Simulation summary

Sc2MgN (Pmmn) by r2SCAN, quasi-harmonic to first order, at constant pressure, with the electrons' part, if any → CP (r²SCAN, T = 300 K) 87.6 J/(mol K)